Simulation summary

monoclinic AlRuVO5 in No. 13 | r²SCAN+U | unit cell volume 611.2 Å³ | number of formula units Z 8